Computed values

Formula; Symmetry; Method; Result
Ta2P3; C2/m; PET-OMat-S (machine-learned potential); "unit cell volume 353.5 Å³; number of formula units Z 4"
Li7Ir; Fm-3m; DFT (r2SCAN); "unit-cell volume 476.2 Å³; number of atoms in the cell 32"
orthorhombic SrBa₃S₄; No. 65; MACE-MPA-0 (machine-learned potential); "unit cell volume 517.9 Å³; number of atoms in the cell 16"
In17NbMo2TcO36; P1; DFT (r2SCAN); unit cell volume (Z = 1) 698.2 Å³
triclinic AlGa₃Ge₄O₁₄; No. 1; DFT-PBEsol; "unit cell volume 262.9 Å³; number of formula units Z 1"
tetragonal ZnGaAl; No. 99; DFT-PBE; "cell volume V (Z = 1) 53.59 Å³; volume per atom 17.86 Å³"
SrMgZn2Ga2; P-3m1; DFT-PBEsol; "unit cell volume (Z = 1) 121.7 Å³; volume per atom 20.28 Å³"
monoclinic K₂Nb₃Br₉; No. 12; r2SCAN+rVV10; "unit cell volume 1621 Å³; number of formula units Z 4"
orthorhombic Zr₂GeSiO₈; No. 47; rigid-ion Morse (force field); "cell volume V 129.5 Å³; number of atoms in the cell 12"
BaSi; Pnma; PET-OMat-S (machine-learned potential); conventional cell volume (8 atoms) 252.5 Å³
monoclinic La₄Rh₄InGa; No. 12; DFT-PBEsol; "cell volume 438.2 Å³; number of atoms in the cell 20; volume per atom 21.91 Å³"
hexagonal Cs₂NbVS₄; No. 187; DFT (LDA); "volume of the unit cell 163.1 Å³; number of formula units Z 1; volume per atom 20.39 Å³"